[HSE06] Sn(Se0.6295Te0.3705)2 [No. 164], random solid solution: smallest direct gap among the calculated k-points = 1.48 eV